First-principles data

According to DFT (r2SCAN), delafossite CuScO$_2$ in R-3m has a directionally averaged linear thermal expansion coefficient α$_L$ at 1000 K of 5.8 ppm/°C and a directionally averaged linear thermal expansion coefficient α$_L$ at 1300 K of 5.9 ppm/°C.
According to r²SCAN+rVV10, luzonite-type In$_3$GaAs$_4$ in P-43m has a directionally averaged linear thermal expansion coefficient α$_L$ at 1000 K of 6.2 ppm/°C and a directionally averaged linear thermal expansion coefficient α$_L$ at 1300 K of 6.2 ppm/°C.
According to DFT (r2SCAN), ilmenite-type MgGeO$_3$ has a directionally averaged linear thermal expansion coefficient α$_L$ at 1000 K of 10.0 ppm/°C and a directionally averaged linear thermal expansion coefficient α$_L$ at 1300 K of 10.1 ppm/°C.
According to r²SCAN+U, MgNi2O4 in I41/a has a directionally averaged linear thermal expansion coefficient α$_L$ at 100 K of 1.1 ppm/°C, a directionally averaged linear thermal expansion coefficient α$_L$ at 200 K of 4.3 ppm/°C, a directionally averaged linear thermal expansion coefficient α$_L$ at 300 K of 6.3 ppm/°C, a directionally averaged linear thermal expansion coefficient α$_L$ at 400 K of 7.3 ppm/°C, a directionally averaged linear thermal expansion coefficient α$_L$ at 500 K of 7.9 ppm/°C and a directionally averaged linear thermal expansion coefficient α$_L$ at 700 K of 8.5 ppm/°C.
According to DFT (r2SCAN), Sc2Se3 in Fddd has a directionally averaged linear thermal expansion coefficient α$_L$ at 1000 K of 12.7 ppm/°C and a directionally averaged linear thermal expansion coefficient α$_L$ at 1300 K of 12.8 ppm/°C.
Experiment gives CdSnAs2 (I-42d) a linear thermal expansion coefficient of 4.7 10⁻⁶/K (300 K). According to r²SCAN+rVV10, chalcopyrite CdSnAs$_2$ in I-42d has a directionally averaged linear thermal expansion coefficient α$_L$ at 100 K of 2.3 ppm/°C, a directionally averaged linear thermal expansion coefficient α$_L$ at 200 K of 4.6 ppm/°C, a directionally averaged linear thermal expansion coefficient α$_L$ at 300 K of 5.2 ppm/°C, a directionally averaged linear thermal expansion coefficient α$_L$ at 400 K of 5.5 ppm/°C, a directionally averaged linear thermal expansion coefficient α$_L$ at 500 K of 5.6 ppm/°C and a directionally averaged linear thermal expansion coefficient α$_L$ at 700 K of 5.7 ppm/°C.
At the DFT (r2SCAN) level, TiSn$_7$O$_{16}$ in Immm shows a directionally averaged linear thermal expansion coefficient α$_L$ at 1000 K of 5.7 ppm/°C and a directionally averaged linear thermal expansion coefficient α$_L$ at 1300 K of 5.8 ppm/°C.